Calculated properties

- TaW$_{3}$ in Cmcm, (1 1 0) slab, terminated by TaW over 2 W: r²SCAN work function φ 4.03 eV
- AlPtV in P6$_{3}$/mmc, (10-13) slab: r²SCAN work function φ 4.38 eV
- Cr3Rh in Pm-3n, (111) surface, ending in half a plane of Rh over 3 Cr: r²SCAN work function φ 4.02 eV
- AuFePd$_{2}$ in P4/mmm, (1 1 0) slab, 7.8 Å thick film: BLYP work function φ 4.42 eV
- Ag$_{2}$Zn$_{2}$Zr$_{3}$ in I4/mmm, (0 0 1) slab: r²SCAN work function φ 4.42 eV
- AsS$_{5}$Sc$_{6}$ in C2/m, (1 0 -1) slab, terminated by AsS5Sc6 over AsS5Sc6: r²SCAN work function φ 2.84 eV
- MnSe$_{4}$Zr$_{2}$ in C2/m, (2 0 1) slab, terminated by Se over Zr: r²SCAN work function φ 4.40 eV
- CoGeS in P2$_{1}$/c, (0 0 1) slab, terminated by Ge over S: r²SCAN work function φ 4.96 eV